Simulation summary

According to r2SCAN+rVV10, Nb3P4 [C2/m] has a unit cell volume of 249.6 Å³ and a number of formula units Z of 2.

At the r2SCAN+U+rVV10 level, Cr4K3F12 [P2/c] shows a conventional cell volume of 538.1 Å³, a number of atoms in the cell of 38 and a volume per atom of 14.16 Å³.

According to DFT-PBE, WSe2 [P6_3/mmc] has a unit cell volume of 145.7 Å³ and a number of formula units Z of 2.

At the optB88-vdW level, Nb3Ta3Ti2C4 [P3m1] shows a conventional cell volume of 166.1 Å³, a number of formula units Z of 1 and a volume per atom of 13.84 Å³.

At the GFN1-xTB (tight binding) level, Mo2S3Se [P3m1] (remark: doubtful: it relaxed to a cell whose proportions differ from the given one's by over 8%) shows a cell volume of 110.7 Å³ and a number of formula units Z of 1.

According to PET-OMat-S (machine-learned potential), Co [Fm-3m] has a conventional cell volume of 43.47 Å³ and a number of atoms in the cell of 4.

At the DFT (r2SCAN) level, VTaTh2N6 [P2_1/c] shows a unit-cell volume of 247.0 Å³ and a number of atoms in the cell of 20.

According to PET-OMat-S (machine-learned potential), Sr2IrRuFe2Sn4 [C222] has a cell volume (Z = 2) of 454.6 Å³.

According to PBE+D3(BJ), SnZnO2 [P4mm] has a volume of the unit cell of 67.06 Å³, a number of atoms in the cell of 4 and a volume per atom of 16.76 Å³.

According to DFT-PBEsol, CuRuSc2 [Fm-3m] has a unit cell volume of 258.1 Å³ and a number of formula units Z of 4.

According to PET-OMat-S (machine-learned potential), Ru2NiAl3 [P4/mmm] has a volume of the conventional unit cell of 78.66 Å³ and a number of formula units Z of 1.

According to PET-OMat-S+D3(BJ) (machine-learned potential), Mo4SSe4Te3 [P3m1] has a unit cell volume of 252.1 Å³ and a number of atoms in the cell of 12.